DFT results

With DFT (r2SCAN), we obtain for a neutral oxygen vacancy defect in La4Si2O7Se3 [I41/amd, tetragonal] (under O-rich conditions, 32i site with fractional coordinates 0.12, 0.11, 0.04) an E_f (unrelaxed) of 6.24 eV and a total magnetic moment change ΔM of 0.0 Bohr magnetons.
Calculations on 18H-SiC [P3m1] with DFT (r2SCAN) yield a root mean square atomic displacement (Si, ∥ c, 298 K) of 0.050 angstrom, a root mean square atomic displacement (Si, ⊥ c, 298 K) of 0.049 angstrom, a root mean square atomic displacement (C, ∥ c, 298 K) of 0.054 angstrom and a root mean square atomic displacement (C, ⊥ c, 298 K) of 0.054 angstrom.
With r2SCAN+rVV10 with HSE06 band edges, we obtain for Fm-3m TiN(100) on P-31m Li2ZrF6(10-10) (remark: this method failed a lab check: a barrier's change between two metals on one substrate) an n-type Schottky barrier height of 1.10 eV and a p-type Schottky barrier height of 7.89 eV.
Calculations on SrCa2Ag2Al7 [R-3m, rhombohedral] with DFT (r2SCAN) yield a plasma frequency of 4.54 eV, an rms Fermi velocity ⟨v_F²⟩^(1/2) of 6.67 ×10⁵ m/s, an interconnect figure of merit ρλ of 16.9 ×10⁻¹⁶ Ω m², an ω_p,min of 3.17 eV, a ħω_p (max) of 5.09 eV and a ρλ product along the best axis of 13.9 ×10⁻¹⁶ Ω m².
Calculations on LiInO2 [Fd-3m] with r2SCAN+rVV10 yield a magnetization M of 0.00 μB per atom.
With DFT (r2SCAN), we obtain for BaTh(PO4)2 [C2, monoclinic] an EFG V_zz (Ba) of -10.7 ×10²¹ V/m², an asymmetry parameter η of the Ba EFG tensor of 0.01, a magnitude of the Ba quadrupole coupling constant of 61.3 MHz, a highest NQR transition frequency for Ba of 30.7 MHz, an EFG V_zz (Th) of -42.1 ×10²¹ V/m² and an asymmetry parameter η of the Th EFG tensor of 0.11.
With DFT (PBEsol), we obtain for Sr3Ta2O8 [R-3m] a lowest optical-branch frequency at the BZ center (negative for an imaginary mode) of -104.5 cm^-1, an average high-frequency dielectric constant of 3.618, a n_avg (long-wavelength limit, mean over directions) of 1.902 and a n_e − n_o of 0.038.
Calculations on Ti5InBi2 [I4/mcm, tetragonal] with r2SCAN+SOC (remark: doubtful: it includes the strain energy of another functional's geometry) yield a formation enthalpy of -0.21 eV atom⁻¹.
With r2SCAN+rVV10, we obtain for Au2Te3Se [P-1, triclinic] a plasma frequency of 4.77 eV, an rms Fermi velocity ⟨v_F²⟩^(1/2) of 7.16 ×10⁵ m/s, an interconnect figure of merit ρλ of 16.5 ×10⁻¹⁶ Ω m², an ω_p,min of 3.94 eV, a ħω_p (max) of 5.32 eV and a ρλ product along the best axis of 13.8 ×10⁻¹⁶ Ω m².
With DFT (r2SCAN), we obtain for TaFe2Ru [P4mm, tetragonal] an average net Bader charge per Ta atom of 1.11 e, an average net Bader charge per Fe atom of -0.07 e and an average net Bader charge per Ru atom of -0.98 e.
Calculations on ZrCoAs [P4/nmm, tetragonal] with PBEsol+DMFT yield a largest persistent d-electron local moment in the paramagnet of 0.255 Bohr magnetons, a maximum short-time (τ = 0) d-shell moment of 1.466 Bohr magnetons and a quasiparticle mass enhancement of 1.318.
Calculations on ThBrF3 [Pnma, orthorhombic] with DFT (r2SCAN) yield an energy above hull (E_hull) of 0.0 meV/atom, a cohesive energy E_c of 5.81 eV atom⁻¹, a calculated density of 7.02 g/cm3 and a ΔE_f with SOC of -3.828 eV atom⁻¹.